Calculated properties

Task: estimate the r²SCAN result for orthorhombic CaFeIr (Imma).
Answer: energy above the ground-state hull 51 meV/atom, cohesive energy of the solid 4.88 eV per atom, DOS at EF 0.67 per eV per atom, unrenormalised electronic heat capacity coefficient 4.77 mJ/(mol K²), theoretical density 9.19 g/cm3 and ΔEf with SOC -0.254 eV per atom